DFT results

NaInSnTe4 (I-4) by r2SCAN with spin-orbit coupling -> single-axis share of the spin texture at the conduction band minimum in r²SCAN 50 %, spin splitting at the bottom of the conduction band with the r2SCAN meta-GGA 3 meV, fraction of the valence-band-edge spin texture along a single axis (r2SCAN) 50 %, r²SCAN spin-splitting energy ΔE at the VBM 119 meV, spin-orbit split-off energy ΔSO (r2SCAN) 0.779 eV
TlAgHgI4 (No. 82) by r2SCAN with spin-orbit coupling -> single-axis share of the spin texture at the conduction band minimum in r²SCAN 50 %, spin splitting at the bottom of the conduction band with the r2SCAN meta-GGA 8 meV, fraction of the valence-band-edge spin texture along a single axis (r2SCAN) 50 %, r²SCAN spin-splitting energy ΔE at the VBM 46 meV, coefficient of the k-linear term in the conduction-band-edge spin splitting calculated with r2SCAN 0.18 eV Å